Crystal	Space group	Theory	ΔEf [eV atom⁻¹]
Be2Sn2As3P	#5	HSE	-0.26